Simulation summary

V8MoCr2 in C2/m was studied in r2SCAN meta-GGA (remark: the magnetic order is undecided), where its total spin moment per formula unit equals 0.67 μB.
LiPtH2 in Pmmm was studied in r2SCAN meta-GGA, where its net magnetic moment equals 0.00 μB per formula unit.
Within DFT (PBEsol), MnNi5 in P-6m2 (remark: another spin order may be lower) is found to have a total magnetic moment per formula unit of 3.00 μB.
Within DFT (PBE), Cr3RuAg4B2 in P4/mbm (remark: another spin order may be lower) is found to have a magnetic moment of 3.8 μB/formula unit.
Within r2SCAN meta-GGA, TiTa3 in Amm2 is found to have a net magnetic moment of 0.00 μB per formula unit.
Ta2WC3 in P-3m1 was studied in r2SCAN meta-GGA, where its magnetic moment equals 0.00 μB/formula unit.
Within DFT (PBE), Ag2Mn3O8 in C2/m is found to have a magnetic moment of 7.00 μB/formula unit.
Ti16Ge7WO48 in P222 was studied in HSE06 hybrid DFT (remark: the magnetic order is undecided), where its net magnetic moment equals 2.00 μB per formula unit.
SrIn2Te2Cl2 in P3m1 was studied in r²SCAN+rVV10, where its total magnetic moment equals 0.00 μB/formula unit.
Within r2SCAN meta-GGA, Rh3CoGa4 in P4/mmm is found to have a net magnetic moment of 0.93 μB/formula unit.
Within DFT (PBEsol), Mo3Fe3Sn2 in R-3m (remark: another spin order may be lower) is found to have a magnetic moment of 5.20 μB per formula unit.
Within r2SCAN meta-GGA, La4Cd3Tl in R-3m is found to have a magnetic moment of 1.94 μB per formula unit.
ZrTiMoCo in P4mm was studied in DFT-LDA, where its total spin moment per formula unit equals 0.00 μB.
Within r2SCAN meta-GGA, PdNi3 in P4/mmm is found to have a total magnetic moment of 2.60 μB/formula unit.
Within r2SCAN meta-GGA, SrCoMnThO6 in P-1 is found to have a total spin moment per formula unit of 6.0 μB.
Ba2Bi2O5 in P2_1/c was studied in r2SCAN meta-GGA, where its net moment per formula unit equals 0.00 μB.
Within r2SCAN meta-GGA, LaAu3 in Cmcm is found to have a net moment per formula unit of 0.00 μB.
LiPd2PtH2 in Pmm2 was studied in r2SCAN meta-GGA, where its total spin moment equals 0.00 μB per formula unit.
Within r2SCAN meta-GGA, Ti6MnAs2 in P-62m is found to have a magnetic moment of 3.50 μB/formula unit.
Within PBEsol+SOC, MoCo2 in Fd-3m (remark: another spin order may be lower) is found to have a magnetic moment of 1.83 μB/formula unit.
InSe3 in P1 was studied in HSE06+D3, where its net moment per formula unit equals 0.00 μB.
Within r2SCAN meta-GGA, L21 Ni2ZrAl is found to have a net moment of 0.00 μB/formula unit.
TaOsFeZn in Imm2 was studied in HSE06 hybrid DFT (remark: another spin order may be lower), where its magnetic moment equals 3.01 μB per formula unit.
MgGa2As2Se4 in P-3m1 was studied in optB86b-vdW, where its net magnetic moment equals 0.00 μB per formula unit.